{"formula": "Ti2CrCoPt2Al2", "sg": "P-4m2", "xc": "PET-OMat-S (machine-learned potential)", "unit cell volume (Z = 1) [Å³]": 112.7}